Calculated properties

1. alpha-cesium lead iodide (Pm-3m): SevenNet-0 (machine-learned potential) volume of the conventional unit cell 261.8 Å³, number of formula units Z 1
2. Mg2SiTe4 (I-4): r2SCAN+rVV10 cell volume (Z = 2) 450.5 Å³
3. orthorhombic Y2CoGe6 (Amm2): r2SCAN unit cell volume (Z = 2) 344.5 Å³
4. rhombohedral Al5PBi2Sb2 (R3m): PET-OMat-S (machine-learned potential) volume of the conventional unit cell (hexagonal axes, Z = 3) 882.9 Å³, volume per atom 29.43 Å³
5. rhombohedral YSbO3 (R3m): HSE06 volume of the conventional unit cell (hexagonal axes) 266.5 Å³, number of atoms in the cell 15
6. trigonal GeSiC2 (P3m1): GFN1-xTB (tight binding) conventional cell volume (4 atoms) 47.20 Å³
7. Ba2Fe4OS5 (P21): r2SCAN volume of the conventional unit cell 535.0 Å³, number of atoms in the cell 24, volume per atom 22.29 Å³
8. orthorhombic Mg3Pd3Zn2 (Immm): HISS (remark: doubtful: it relaxed to a cell whose proportions differ from the given one's by over 8%) cell volume (16 atoms) 249.6 Å³
9. orthorhombic TaPd2 (Cmcm): MACE-MPA-0 (machine-learned potential) (remark: doubtful) conventional cell volume 193.7 Å³, number of atoms in the cell 12
10. YbTi8O6 (P2/m): r2SCAN volume of the unit cell 191.5 Å³, number of atoms in the cell 15, volume per atom 12.77 Å³
11. trigonal Y3Ga2Al3N8 (P3m1): PET-MAD-S 1.6 (machine-learned potential) conventional cell volume (Z = 1) 214.5 Å³
12. LuHfSbTe (R3m): PBEsol unit cell volume (hexagonal axes, Z = 3) 301.8 Å³, volume per atom 25.15 Å³
13. monoclinic InSbBr4 (C2/c): r2SCAN+rVV10 unit-cell volume 805.9 Å³, number of formula units Z 4
14. hexagonal PdNiGe (P-62m): MACE-MPA-0 (machine-learned potential) cell volume (Z = 3) 123.6 Å³
15. orthorhombic ZrSPo (Pnma): HSE06+D3(BJ) unit cell volume 313.5 Å³, number of atoms in the cell 12
16. Mg3Ag4Ga (R-3m): r2SCAN unit cell volume (hexagonal axes) 419.8 Å³, number of atoms in the cell 24
17. orthorhombic Zn7Cu (Fmmm): LDA (remark: doubtful: it relaxed to a cell whose proportions differ from the given one's by over 8%) conventional cell volume 399.6 Å³, number of atoms in the cell 32, volume per atom 12.49 Å³
18. tetragonal LuOsSi3 (I4mm): HSEsol+SOC volume of the conventional unit cell (10 atoms) 164.6 Å³, volume per atom 16.46 Å³
19. AgO (C2/c): r2SCAN+rVV10 unit cell volume 106.5 Å³, number of formula units Z 4, volume per atom 13.31 Å³
20. triclinic ScAlSiO5 (P-1): r2SCAN unit cell volume 181.9 Å³, number of atoms in the cell 16
21. orthorhombic zirconium germanate (Cmmm): SevenNet-0 (machine-learned potential) unit-cell volume 138.0 Å³, number of atoms in the cell 12
22. orthorhombic La2Au3Ge (Fmmm): r2SCAN unit cell volume (Z = 8) 1155 Å³
23. trigonal Sn2SSe3 (P3m1): r2SCAN+rVV10 volume of the unit cell 146.1 Å³, number of formula units Z 1, volume per atom 24.36 Å³
24. orthorhombic BaAg2SiS4 (I222): r2SCAN cell volume V (Z = 2) 370.9 Å³
25. cubic La3Pb (Pm-3m): PBE unit cell volume 131.9 Å³, number of atoms in the cell 4
26. monoclinic ZrNbNi2 (Pm): PBEsol unit cell volume (4 atoms) 60.50 Å³
27. Ti2RhPtSi2 (P-6m2): LDA conventional cell volume 82.69 Å³, number of atoms in the cell 6
28. rhombohedral La2CCl2 (R-3m): r2SCAN+D4 volume of the conventional unit cell (hexagonal axes) 396.4 Å³, number of formula units Z 3
29. orthorhombic Hf2ZnAl (Pmmm): MACE-MPA-0 (machine-learned potential) volume of the unit cell (4 atoms) 73.36 Å³
30. orthorhombic CdN2 (Pna21): vdW-DF-C09 conventional cell volume 143.6 Å³, number of formula units Z 4
31. cubic K3Pb (Pm-3m): PBE conventional cell volume 189.3 Å³, number of formula units Z 1
32. Lu2MgTe4 (Fd-3m): r2SCAN volume of the unit cell (Z = 8) 1894 Å³